Computed values

r2SCAN with HSE06's shift gives Al0.74Si0.19B0.07O0.73N0.58 glass (remark: a learned potential made the glass) a theoretical Tauc gap of 4.893 eV and a n at 633 nm of 1.838. r2SCAN with HSE06's shift gives Sb60Se40 glass (remark: a learned potential made the glass; this method failed a lab check: Tauc gap, between like materials) a theoretical Tauc gap of 0.397 eV.